Computed values

Calculations on aluminum tantalum nitride (AlTa<sub>3</sub>N<sub>6</sub>) (space group Cm) with r²SCAN yield a conventional cell volume of 257.4 Å³ and a number of atoms in the cell of 20.
With HSE06, we obtain for calcium diantimonide (space group P2<sub>1</sub>/m) (remark: doubtful: it relaxed to a cell whose proportions differ from the given one's by over 8%) a conventional cell volume of 175.5 Å³ and a number of atoms in the cell of 6.
With rVV10, we obtain for Pd5SnSe2 (space group I4/mmm) a conventional cell volume (Z = 2) of 303.7 Å³.
With HSE06, we obtain for zinc pyroarsenate (space group Fd-3m) a conventional cell volume of 844.8 Å³ and a number of formula units Z of 8.
With LDA, we obtain for ordered PtS<sub>0.5</sub>SeTe<sub>0.5</sub> (space group P3m1) a conventional cell volume of 120.5 Å³ and a number of atoms in the cell of 6.
With r²SCAN, we obtain for ordered In<sub>0.5</sub>Al<sub>0.5</sub>Sb (space group P4/mmm) (remark: doubtful: it relaxed to a cell whose proportions differ from the given one's by over 8%) a conventional cell volume of 101.6 Å³ and a number of atoms in the cell of 4.
With SCAN+rVV10, we obtain for TaPtSe<sub>3</sub>Te (space group Cm) a conventional cell volume of 282.8 Å³, a number of formula units Z of 2 and a volume per atom of 23.56 Å³.
With r²SCAN, we obtain for RbK2VO4 (space group P213) a conventional cell volume of 578.9 Å³ and a number of atoms in the cell of 32.
With MACE-MPA-0 (machine-learned potential), we obtain for GaAl<sub>2</sub>B<sub>3</sub>P<sub>6</sub> (space group P3m1) a conventional cell volume of 191.4 Å³ and a number of formula units Z of 1.
Calculations on the Sc-Ag-Hg compound Sc<sub>3</sub>Ag<sub>2</sub>Hg (space group P4/mmm) with HSE12s yield a conventional cell volume of 124.6 Å³ and a number of formula units Z of 1.
With r²SCAN, we obtain for Pt<sub>4</sub>Co<sub>4</sub>Si<sub>3</sub>Ge (space group Pm) a conventional cell volume of 154.8 Å³, a number of formula units Z of 1 and a volume per atom of 12.90 Å³.
With LDA, we obtain for cadmium sulfide (space group R3m) a conventional cell volume (hexagonal axes) of 878.9 Å³, a number of formula units Z of 18 and a volume per atom of 24.41 Å³.
Calculations on Tl<sub>3</sub>AsSe<sub>4</sub> (space group I-43m) with PET-OMat-S (machine-learned potential) yield a conventional cell volume (Z = 2) of 519.1 Å³.
Calculations on the Ca-Bi compound CaBi<sub>2</sub> (space group I4<sub>1</sub>/amd) with r²SCAN yield a conventional cell volume of 748.1 Å³ and a number of atoms in the cell of 24.
With SevenNet-l3i5 (machine-learned potential), we obtain for the Mn-Fe-Co compound Mn<sub>2</sub>Fe<sub>2</sub>Co (space group R3m) a conventional cell volume (hexagonal axes, Z = 3) of 161.9 Å³.
Calculations on MnNb7S4 (space group P4mm) with r²SCAN+rVV10 yield a conventional cell volume of 201.2 Å³ and a number of formula units Z of 1.
With r²SCAN, we obtain for scandium uranium oxide (Sc<sub>6</sub>UO<sub>12</sub>) (space group R-3) a conventional cell volume (hexagonal axes, 57 atoms) of 678.3 Å³ and a volume per atom of 11.90 Å³.
With PET-OMAD-S (machine-learned potential), we obtain for hafnium lead oxide (HfPbO<sub>4</sub>) (space group Cmmm) a conventional cell volume (Z = 2) of 159.3 Å³.
Calculations on Mn2TiO6 (space group P42/mnm) with r²SCAN yield a conventional cell volume (Z = 2) of 172.6 Å³.
With SevenNet-l3i5 (machine-learned potential), we obtain for ordered Hf<sub>0.5</sub>Ti<sub>0.5</sub>O<sub>2</sub> (space group I4<sub>1</sub>/a) a conventional cell volume of 258.9 Å³ and a number of atoms in the cell of 24.
Calculations on La2(CN2)3 (space group C2/m) with r²SCAN yield a conventional cell volume of 390.3 Å³, a number of formula units Z of 2 and a volume per atom of 17.74 Å³.
With r²SCAN, we obtain for the Y-Ta-Ru compound YTa<sub>6</sub>Ru<sub>3</sub> (space group P4/mmm) a conventional cell volume (10 atoms) of 173.5 Å³.
With PBEsol, we obtain for LaLiSi3 (space group I4mm) a conventional cell volume (10 atoms) of 181.3 Å³.
Calculations on potassium hexabromoselenate (space group Fm-3m) with r²SCAN yield a conventional cell volume of 1154 Å³ and a number of formula units Z of 4.
Calculations on ordered CuAl<sub>0.5</sub>In<sub>0.5</sub>W<sub>2</sub>O<sub>8</sub> (space group C2) with HSE06 yield a conventional cell volume (48 atoms) of 542.3 Å³.
Calculations on tungsten platinum carbide (W<sub>2</sub>Pt<sub>2</sub>C) (space group P-3m1) with r²SCAN yield a conventional cell volume of 69.50 Å³ and a number of formula units Z of 1.
Calculations on yttrium copper oxide (Y<sub>3</sub>CuO) (space group Cmcm) with r²SCAN yield a conventional cell volume of 407.6 Å³ and a number of atoms in the cell of 20.
With PBEsol, we obtain for the Sr-Co-Au compound Sr<sub>4</sub>CoAu (space group P4/mmm) a conventional cell volume of 196.9 Å³ and a number of formula units Z of 1.
With r²SCAN+D3(BJ), we obtain for B1 tin carbide a conventional cell volume (8 atoms) of 105.7 Å³ and a volume per atom of 13.21 Å³.
With r²SCAN+rVV10, we obtain for HfSiTe<sub>4</sub> (space group C2/m) a conventional cell volume (Z = 4) of 779.8 Å³ and a volume per atom of 32.49 Å³.
With PET-OMat-S (machine-learned potential), we obtain for GeCSi<sub>6</sub> (space group Pm) a conventional cell volume of 143.0 Å³ and a number of formula units Z of 1.
Calculations on aluminum arsenide with PBEsol+D3(BJ) yield a conventional cell volume of 180.5 Å³ and a number of atoms in the cell of 8.